DFT results

* V3C in Cmcm: r2SCAN+rVV10 DFT (r2SCAN+rVV10) work of adhesion to the magnesium (0001) surface 2.78 J/m2